First-principles data

Ca2Co4GaP3 (space group Amm2) was studied in r²SCAN, where its cell volume V (20 atoms) equals 293.6 Å³.